K2FeVS4 in Fddd
functional: r2SCAN+rVV10
energy above the ground-state hull: 0.0 meV per atom
E_coh: 4.24 eV/atom
mass per unit volume: 2.66 g cm⁻³

Sr2YMoO6 in C2/m
functional: r2SCAN+U
energy above the ground-state hull: 0.0 meV per atom
mass per unit volume: 5.42 g cm⁻³

Fr3(B12H12)I in R-3m
functional: r2SCAN
energy above the ground-state hull: 0.0 meV per atom
mass per unit volume: 3.73 g cm⁻³
formation energy E_f calculated with spin–orbit coupling (SOC): -0.508 eV/atom

Na4PbS4 in P-42_1c
functional: r2SCAN
energy above the ground-state hull: 9 meV per atom
E_coh: 3.12 eV/atom
mass per unit volume: 3.26 g cm⁻³
formation energy E_f calculated with spin–orbit coupling (SOC): -0.997 eV/atom